Simulation summary

When NbHfB4 (Immm) is calculated with r²SCAN, the conventional cell volume (12 atoms) is 114.5 Å³ and the volume per atom is 9.540 Å³. When rhombohedral chromic bromide is calculated with r2SCAN+rVV10, the unit-cell volume (hexagonal axes, Z = 6) is 635.0 Å³ and the volume per atom is 26.46 Å³. When LiSbTe2 (C2) is calculated with MACE-MPA-0 (machine-learned potential), the volume of the conventional unit cell (32 atoms) is 924.1 Å³. When Sn4PdSc (I4/mcm) is calculated with r²SCAN, the unit cell volume (24 atoms) is 559.4 Å³. When GaAlSb2 (C222) is calculated with SevenNet-l3i5 (machine-learned potential), the unit cell volume is 191.9 Å³ and the number of formula units Z is 2. When Ni2PdCu (P2/m) is calculated with r²SCAN, the cell volume V is 48.05 Å³, the number of formula units Z is 1 and the volume per atom is 12.01 Å³. When Al5P2BiSb2 (R3m) is calculated with SevenNet-0 (machine-learned potential), the unit cell volume (hexagonal axes, 30 atoms) is 794.4 Å³. When V2Sc2AsP3O16 (Cm) is calculated with r²SCAN, the conventional cell volume (48 atoms) is 550.4 Å³. When AlGa5N5Sb (P3m1) is calculated with GGA-PBEsol, the unit-cell volume (Z = 1) is 163.5 Å³. We ran MACE-MPA-0 (machine-learned potential) on Ba3Lu2O6 (I4/mmm) and found that its volume of the conventional unit cell is 405.5 Å³, its number of atoms in the cell is 22 and its volume per atom is 18.43 Å³. When OsTa2 (I4/mmm) is calculated with r²SCAN, the volume of the conventional unit cell (6 atoms) is 99.60 Å³. When double perovskite strontium gallium tantalate (Fm-3m) is calculated with MACE-MPA-0 (machine-learned potential), the unit cell volume is 508.8 Å³ and the number of formula units Z is 4.